DFT results

* HgCd₄S₂Te₃ in R3m: GGA-PBEsol unit-cell volume (hexagonal axes) 910.2 Å³, number of atoms in the cell 30, volume per atom 30.34 Å³
* HgHfCl6 in R-3: GGA-PBEsol unit-cell volume (hexagonal axes) 600.2 Å³, number of atoms in the cell 24
* Zr3Te in I-4: r²SCAN unit-cell volume (32 atoms) 735.0 Å³
* tungsten hemiboride in I4/mcm: HSE unit-cell volume (Z = 4) 146.2 Å³
* In₆Te₃Se₂S in P1: r2SCAN+D3(BJ) unit-cell volume 356.1 Å³, number of atoms in the cell 12
* NaBaNbBiO₆ in F-43m: GGA-PBEsol unit-cell volume 582.8 Å³, number of formula units Z 4, volume per atom 14.57 Å³
* ordered chalcopyrite zinc tin diphosphide: DFT-LDA unit-cell volume (16 atoms) 351.5 Å³, volume per atom 21.97 Å³
* InSi6 in P-3m1: r²SCAN unit-cell volume (42 atoms) 896.7 Å³
* GaAlP₂ in P-4m2: GGA-PBE unit-cell volume 169.7 Å³, number of formula units Z 2
* Li₂Zn₃H in P-3m1: r²SCAN unit-cell volume (6 atoms) 72.84 Å³, volume per atom 12.14 Å³
* B1 silver monobromide: GFN1-xTB (tight binding) unit-cell volume 201.1 Å³, number of atoms in the cell 8
* TlIF4 in P4/m: vdW-DF-cx unit-cell volume (6 atoms) 135.7 Å³
* Y3US6 in P21/m: r²SCAN unit-cell volume (20 atoms) 471.4 Å³
* MgZn₄Se₃Te₂ in Cm: GGA-PBEsol unit-cell volume 506.1 Å³, number of formula units Z 2
* Hg₂SeTe in P3m1: Stillinger-Weber (force field) unit-cell volume 123.3 Å³, number of formula units Z 1
* BiSbTe₃ in P2/m: PET-MAD-S 1.6+D3(BJ) (machine-learned potential) unit-cell volume 339.7 Å³, number of formula units Z 2, volume per atom 33.97 Å³